First-principles data

Cd6Se3STe2 (C2, No. 5)
functional: SevenNet-l3i5+D3(BJ) (machine-learned potential)
transverse speed of sound in a polycrystal: 1.463 km/s
elastic Debye temperature: 158.4 K

MgCdHgS3 (Cm)
functional: DFT-PBEsol
transverse speed of sound in a polycrystal: 1.851 km/s
elastic Debye temperature: 214.8 K

Co2Fe2PtNi3 (I4mm, No. 107)
functional: DFT-PBEsol
transverse speed of sound in a polycrystal: 3.169 km/s
elastic Debye temperature: 469.3 K

Ru6Zn2SiGe3 (I4mm)
functional: DFT-PBEsol
transverse speed of sound in a polycrystal: 2.908 km/s
elastic Debye temperature: 410.9 K

Ba4CuAuO4Cl2 (C2/m, No. 12)
functional: DFT-PBEsol
transverse speed of sound in a polycrystal: 1.676 km/s
elastic Debye temperature: 192.9 K

MnPd3Ni4 (I4/mmm, No. 139)
functional: DFT-r2SCAN
transverse speed of sound in a polycrystal: 2.853 km/s
elastic Debye temperature: 406.8 K

CdNb2O6 (C2/m, No. 12)
functional: DFT-PBEsol
transverse speed of sound in a polycrystal: 2.889 km/s
elastic Debye temperature: 407.2 K

CaZn2PI3 (Pm, No. 6)
functional: DFT-PBEsol
transverse speed of sound in a polycrystal: 1.169 km/s
elastic Debye temperature: 122.1 K

ordered Sn0.2Si0.8 (Imma, No. 74)
functional: DFT-PBEsol
transverse speed of sound in a polycrystal: 3.335 km/s
elastic Debye temperature: 393.0 K

Zr3TaPt2Ge4 (Cm)
functional: DFT-PBEsol
transverse speed of sound in a polycrystal: 2.208 km/s
elastic Debye temperature: 286.2 K

Ag4PbSiS6 (Cm, No. 8)
functional: MACE-MPA-0 (machine-learned potential)
transverse speed of sound in a polycrystal: 1.421 km/s
elastic Debye temperature: 165.8 K

RhIn2 (Fm-3m, No. 225)
functional: DFT-r2SCAN
remark: doubtful
transverse speed of sound in a polycrystal: 1.901 km/s
elastic Debye temperature: 230.7 K

Rh6Cu3SnSi2 (Immm, No. 71)
functional: PET-OMat-S (machine-learned potential)
transverse speed of sound in a polycrystal: 2.697 km/s
elastic Debye temperature: 378.5 K

Mg2CdZnO4 (Pmmm)
functional: rVV10
transverse speed of sound in a polycrystal: 3.636 km/s
elastic Debye temperature: 543.0 K

Sr2TiGaN (P4/mmm, No. 123)
functional: DFT-PBEsol
transverse speed of sound in a polycrystal: 2.965 km/s
elastic Debye temperature: 344.9 K

PbSn2ZnS4 (Cm, No. 8)
functional: HSEsol
transverse speed of sound in a polycrystal: 1.823 km/s
elastic Debye temperature: 208.5 K

Ta3Nb3As3SbP2 (C2)
functional: PET-OMat-S (machine-learned potential)
transverse speed of sound in a polycrystal: 3.026 km/s
elastic Debye temperature: 384.1 K

Cs4Au2PSb (Amm2, No. 38)
functional: DFT-PBEsol
transverse speed of sound in a polycrystal: 0.938 km/s
elastic Debye temperature: 94.35 K

Al4NP3 (P-4m2, No. 115)
functional: SG4
transverse speed of sound in a polycrystal: 4.358 km/s
elastic Debye temperature: 561.5 K

SrCa3Sn2O8 (Pm, No. 6)
functional: MACE-MPA-0 (machine-learned potential)
transverse speed of sound in a polycrystal: 3.400 km/s
elastic Debye temperature: 468.8 K

ordered K0.4Na0.6H (C2/m, No. 12)
functional: DFT-HSE06
transverse speed of sound in a polycrystal: 3.101 km/s
elastic Debye temperature: 392.9 K

MnSi2 (P4/mmm, No. 123)
functional: DFT (LDA)
transverse speed of sound in a polycrystal: 4.861 km/s
elastic Debye temperature: 692.4 K

LiHg2TlSe2S2 (C2, No. 5)
functional: optB88-vdW
transverse speed of sound in a polycrystal: 1.352 km/s
elastic Debye temperature: 150.0 K

CaYAgSSe2 (Cmcm)
functional: DFT-PBEsol
transverse speed of sound in a polycrystal: 2.184 km/s
elastic Debye temperature: 258.1 K

GePbSi3C4Sn (P1, No. 1)
functional: PET-OMAD-S (machine-learned potential)
transverse speed of sound in a polycrystal: 3.821 km/s
elastic Debye temperature: 517.2 K

B2AsSb (R3m, No. 160)
functional: DFT-PBEsol
transverse speed of sound in a polycrystal: 4.184 km/s
elastic Debye temperature: 547.6 K